Formula  Space group  Case  Method  Remark  Result  observed
PtScF7  P21/c  -  r2SCAN shifted to the HSE06 gap  -  refractive index at long wavelengths 1.70; electronic permittivity 2.87; refractive index at 589 nm 1.72; birefringence at long wavelengths 0.015; birefringence at 589 nm 0.016; Abbe number 41  -
MgHfIr2  Fm-3m  -  r2SCAN  -  unscreened plasma energy of free electrons 1.64 eV; lowest plasmon 16.48 eV; plasmonic quality −ε1/ε2 at 633 nm 0.73; sunlight absorbed by an opaque piece 39 %; daylight through a 10 nm film 40 %; mean interband ε2 from 800 to 2500 nm 63  -
V4Rh4As3P  Pm  fixed Nb4Rh4As3P cell  HSE06  -  calculated band gap 0.00 eV  -
CaAl2O4  P21/c  (001) surface, ending in 2 O over O, from the bulk band edges  r2SCAN  -  surface electron affinity 2.37 eV  -
HfTa2NbC4  P4/mmm  -  mBEEF  -  formation energy -0.70 eV per atom  -
Pb3CaTe4  Cmmm  -  GW (G0W0 from r2SCAN)  -  calculated band gap 1.33 eV  -
AgMgRhCl6  P-31c  -  r2SCAN  -  mean Bader charge (Ag) 0.69 e; mean Bader charge (Mg) 1.74 e; mean Bader charge (Rh) 1.02 e; mean Bader charge (Cl) -0.57 e  -
Ba3MgTaNbO9  P3m1  -  r2SCAN  -  rms displacement at 298 K (Nb, c) 0.053 Å; rms displacement at 298 K (Nb, perpendicular to c) 0.057 Å; rms displacement at 298 K (O, c) 0.082 Å; rms displacement at 298 K (O, perpendicular to c) 0.082 Å  -
SiO2  P21/c  -  r2SCAN  -  formation energy -3.01 eV per atom  SiO2 (α-tridymite): formation enthalpy -909.06 kJ/mol (298 K)
Ba2IrPtGe  P4/nmm  -  r2SCAN  -  interband ε2 (0.5 eV) 26; interband ε2 (0.75 eV) 22; interband ε2 (1 eV) 12; interband ε2 (1.25 eV) 13; interband ε2 (1.5 eV) 12; interband ε2 (2 eV) 9.9  -
CaRhAlSi2  I-4m2  -  r2SCAN  -  wavelength (dip in reflectance) 700 nm; reflectance (dip in reflectance) 41 %  -
Na2RhF6  P42/mnm  -  r2SCAN  -  energy above hull 0.0 meV/atom; cohesive energy 3.81 eV/atom; density 3.53 g/cm³  -
Ca2LaAgF8  I4/mmm  -  r2SCAN  -  bulk modulus 83 GPa  -
SnP2  Pa-3  -  PET-OMAD-S (machine-learned potential)  -  shear modulus (Hill average) 42.44 GPa; Young's modulus (Hill average) 107.2 GPa; elastic constant C11 135.9 GPa; elastic constant C12 44.91 GPa; elastic constant C44 40.52 GPa; highest zone-centre vibration of the computed cell 472.4 cm⁻¹  -
6H-CdI2  P3m1  -  r2SCAN and r2SCAN+rVV10  -  largest Pockels coefficient 0.49 pm/V; largest n3r 4.98 pm/V; largest n3r over the permittivity along the field 0.67 pm/V  -
rock-salt CsF  Fm-3m  +1.5% biaxial strain in the (001) plane  PBEsol  -  electron effective mass 0.41 electron masses  -
Ba2CaCdC4O12  Pm  -  RS-DDH  -  calculated smallest direct gap 7.382 eV  -
TiMoIr6  P4/mmm  -  r2SCAN  -  field gradient Vzz (Ti) -0.21 ×10²¹ V/m²; field gradient's asymmetry (Ti) 0.00; quadrupole coupling size (Ti) 1.24 MHz; highest NQR line (Ti) 0.266 MHz; field gradient Vzz (Mo) 0.70 ×10²¹ V/m²; field gradient's asymmetry (Mo) 0.00  -
BeZn2Te3  Imm2  (100) surface, 6.3 Å film  PBEsol  -  surface electron affinity 3.92 eV  -
Mg(0001)/Sr3P2O8(0001) interface  -  -  r2SCAN+rVV10  this method failed a lab check: work of separation  work of separation 0.361 J/m²  -
YbMoO4Cl  P-1  temperature: 600 K  r2SCAN  -  lattice thermal conductivity within one 100 nm grain (a) 1.2 W/(m K); lattice thermal conductivity within one 100 nm grain (b) 1.3 W/(m K); lattice thermal conductivity within one 100 nm grain (c) 1.2 W/(m K)  -
FeAlSi2  Cmcm  -  r2SCAN  -  volume 12.8 Å³ per atom  -
Ga2GeO5  Cmcm  Mg on Ga's site  r2SCAN with HSE06 band edges  further charges may be stable  zero phonon line (electron capture at charge 0) 3.16 eV; relaxation energy (electron capture at charge 0) 1.43 eV; mean phonon energy (electron capture at charge 0) 56 meV; lower bound on the Huang Rhys factor (electron capture at charge 0) 25.4; classical barrier to nonradiative capture (electron capture at charge 0) 0.53 eV; emission peak if radiative (electron capture at charge 0) 1.73 eV  -
YTiRu2  P4/mmm  -  r2SCAN  -  mean Bader charge (Y) 1.47 e; mean Bader charge (Ti) 1.43 e; mean Bader charge (Ru) -1.45 e  -